DFT results

HfCa₂H₈ (Imm2) by HSE06 → calculated band gap 3.33 eV
SnCsH (Ama2) by HSE06 → lowest optical phonon at the zone centre (negative if imaginary) 32.03 cm⁻¹
C14H16N2O6 (P21/c) by r2SCAN+rVV10 → field gradient Vzz (N) -7.21 ×10²¹ V/m², field gradient's asymmetry (N) 0.41, quadrupole coupling size (N) 3.56 MHz, highest NQR line (N) 3.04 MHz
AuIrHf₄ (P4/mmm) by r2SCAN → mean Bader charge (Hf) 0.85 e, mean Bader charge (Ir) -1.91 e, mean Bader charge (Au) -1.48 e
BaCu2F8 (C2) by r2SCAN → elastic constant (C44) 25.5 GPa, elastic constant (C55) 25.4 GPa, elastic constant (C66) 10.7 GPa, elastic constant (C15) 10.1 GPa, elastic constant (C25) 5.1 GPa, elastic constant (C35) 9.9 GPa
Hf3Ti5Zn2 (Amm2) by r2SCAN (remark: doubtful: it relaxed to a cell whose proportions differ from the given one's by over 8%) → density of states within about 0.2 eV of the Fermi level 1.208 states/eV per atom
PtTe contact to ML Bi₂Se₃ by r2SCAN+rVV10 → unrelaxed work of separation 0.303 J/m², spacing 3.30 Å, work function of the contact 4.78 eV, change of vacuum level on adding the sheet 0.179 eV
La₅Sb₄S (I4/m) by r2SCAN+rVV10 → states at the Fermi level per eV per atom of its element (La 5d) 0.38, states at the Fermi level per eV per atom of its element (La 4f) 0.053, states at the Fermi level per eV per atom of its element (Sb 5s) 0.001, states at the Fermi level per eV per atom of its element (Sb 5p) 0.074, states at the Fermi level per eV per atom of its element (S 3p) 0.027
AlW₂C (P6₃/mmc), (10-10)-plane biaxial strain: -0.75% by PET-MAD-S 1.6 (machine-learned potential) → lowest optical phonon at the zone centre (negative if imaginary) 53.76 cm⁻¹
AlPt₂Zr₂ (P4/mbm) by r2SCAN → plasma frequency 4.26 eV, rms Fermi velocity 4.87 ×10⁵ m/s, resistivity times mean free path 14.4 ×10⁻¹⁶ Ω m², lowest plasma frequency 2.96 eV, highest plasma frequency 6.08 eV, resistivity times mean free path along best axis 7.99 ×10⁻¹⁶ Ω m²
Nb₂HfCaB₈ (Immm) by LDA (remark: doubtful: it includes the strain energy of another functional's geometry) → formation energy -0.77 eV per atom
CaPtGa (Pnma), (100) surface, ending in Ca over Ga by r2SCAN → surface energy 1.07 J/m²
RuMnYP₂ (I-4m2) by r2SCAN → electrons per atom (filled shells, P 3p) 3.6, band centre from the Fermi level (filled shells, P 3p) -5.50 eV
KSb (P2₁/c), Sn_Sb center, Wyckoff 4e, x = 0.32, y = 0.17, z = 0.62 by r2SCAN+rVV10 with HSE06 band edges → zero phonon line (hole capture at charge -1) 0.74 eV, relaxation energy (hole capture at charge -1) 0.14 eV, emission peak if radiative (hole capture at charge -1) 0.60 eV, emission width at 300 K (hole capture at charge -1) 0.20 eV
PuFr₂I₆ (Fm-3m) by r2SCAN+U → nearest neighbours (Pu–I) 3.00 Å, nearest neighbours (Fr–I) 4.27 Å
HfYP₂ (R-3m) by r2SCAN → reflectance (450 nm) 38 %, reflectance (550 nm) 31 %, reflectance (633 nm) 28 %, reflectance (650 nm) 28 %